{"compound": "nickel phosphorus trisulfide", "space_group": "#148", "method": "r2SCAN+rVV10", "bulk modulus B0 [GPa]": 40}
{"compound": "Al4SeS3", "space_group": "Cm", "method": "rVV10", "E_f [eV atom⁻¹]": -0.9}